{"formula": "orthorhombic ErNiGe", "sg": "Pnma, no. 62", "xc": "DFT (r2SCAN)", "heat of formation [eV/atom]": -0.9}
{"formula": "tetragonal BaRuAs", "sg": "P4/nmm, no. 129", "xc": "MACE-MPA-0 (machine-learned potential)", "heat of formation [eV/atom]": -0.7}
{"formula": "TiNbCAs", "sg": "P-6m2", "xc": "DFT (r2SCAN)", "heat of formation [eV/atom]": -0.9}
{"formula": "tetragonal Pb2MgSeTe2", "sg": "I4/mmm, no. 139", "xc": "DFT (LDA)", "heat of formation [eV/atom]": -0.5}
{"formula": "CuZn2AlTe4", "sg": "Aem2", "xc": "DFT (r2SCAN)", "heat of formation [eV/atom]": -0.5}
{"formula": "tetragonal CrTiNbN3", "sg": "I4mm, no. 107", "xc": "DFT (PBEsol)", "remark": "not the ground state", "heat of formation [eV/atom]": -1.2}
{"formula": "orthorhombic Sc3InCr2O12", "sg": "Amm2, no. 38", "xc": "DFT (PBEsol)", "heat of formation [eV/atom]": -2.5}
{"formula": "orthorhombic Ba2AgAuIn", "sg": "Pmmn, no. 59", "xc": "DFT (r2SCAN)", "heat of formation [eV/atom]": -0.6}
{"formula": "CrCu5P", "sg": "P4/mmm", "xc": "OFR2", "remark": "not the ground state; doubtful: it includes the strain energy of another functional's geometry", "heat of formation [eV/atom]": 0.2}
{"formula": "Ti3Pt2Ni", "sg": "P21/m", "xc": "DFT (PBEsol)", "heat of formation [eV/atom]": -0.8}
{"formula": "monoclinic YAgSSe", "sg": "P2_1, no. 4", "xc": "DFT (PBEsol)", "heat of formation [eV/atom]": -1.3}
{"formula": "monoclinic Al5P3As2", "sg": "Cm, no. 8", "xc": "MACE-MPA-0 (machine-learned potential)", "heat of formation [eV/atom]": -0.6}
{"formula": "tetragonal Ti4CoCuAl4", "sg": "P4mm, no. 99", "case": "2 + 2 superlattice", "xc": "MACE-MPA-0 (machine-learned potential)", "heat of formation [eV/atom]": -0.4}
{"formula": "Na3Li3Fe2(CO3)2(PO4)2", "sg": "P1", "xc": "r²SCAN+U", "heat of formation [eV/atom]": -2.2}
{"formula": "trigonal PdAuNiSn2", "sg": "P3m1, no. 156", "xc": "MS1", "heat of formation [eV/atom]": -0.3}
{"formula": "tetragonal Re2Al", "sg": "I4/mmm, no. 139", "xc": "revPBE", "heat of formation [eV/atom]": -0.2}
{"formula": "ZrNb2Si6", "sg": "C222", "xc": "PET-MAD-S 1.6 (machine-learned potential)", "heat of formation [eV/atom]": -0.5}
{"formula": "CsInTe2", "sg": "C2/c", "xc": "DFT (PBE)", "heat of formation [eV/atom]": -0.8}
{"formula": "tetragonal HfMn2Ag3", "sg": "P4/mmm, no. 123", "xc": "DFT (r2SCAN)", "heat of formation [eV/atom]": 0.1}
{"formula": "Ag2P2O7", "sg": "C2/m", "xc": "DFT (r2SCAN)", "heat of formation [eV/atom]": -1.6}
{"formula": "BiCu24As7S32", "sg": "Cm", "xc": "r²SCANh", "heat of formation [eV/atom]": -0.3}
{"formula": "FeNi2Pt3", "sg": "Cmmm", "xc": "DFT (r2SCAN)", "heat of formation [eV/atom]": -0.2}
{"formula": "orthorhombic CaB3O5(OH)", "sg": "Pna2_1, no. 33", "xc": "DFT (r2SCAN)", "heat of formation [eV/atom]": -2.6}
{"formula": "tetragonal ScAlSi", "sg": "I4_1md, no. 109", "xc": "r²SCAN+SOC", "heat of formation [eV/atom]": -0.5}
{"formula": "Ca3YZn4", "sg": "P4/mmm", "xc": "DFT (r2SCAN)", "heat of formation [eV/atom]": -0.3}
{"formula": "orthorhombic CsCN", "sg": "Pmmn, no. 59", "xc": "DFT (r2SCAN)", "heat of formation [eV/atom]": -0.4, "experimental value": "CsCN (Pm-3m): formation enthalpy -27 kcal/mol (298 K)"}
{"formula": "rhombohedral UHSe2", "sg": "R3m, no. 160", "xc": "r²SCAN+rVV10", "heat of formation [eV/atom]": -1.1}
{"formula": "cubic Ni3PtN", "sg": "Pm-3m, no. 221", "xc": "optB88-vdW", "heat of formation [eV/atom]": -0.1}
{"formula": "orthorhombic W5Au", "sg": "Cmmm, no. 65", "xc": "PBEsol+SOC", "remark": "doubtful: it includes the strain energy of another functional's geometry", "heat of formation [eV/atom]": 0.3}
{"formula": "hexagonal Cs4K2BiP", "sg": "P-6m2, no. 187", "xc": "r²SCAN+rVV10", "heat of formation [eV/atom]": -0.4}
{"formula": "triclinic H5As3O10", "sg": "P-1, no. 2", "xc": "r²SCAN+rVV10", "heat of formation [eV/atom]": -1.2, "experimental value": "(As2O5)3(H2O)5 (phase not stated): formation enthalpy -1007.5 kcal/mol (298 K)"}
{"formula": "orthorhombic RbAg2In3", "sg": "Cmcm, no. 63", "xc": "DFT (r2SCAN)", "heat of formation [eV/atom]": -0.1}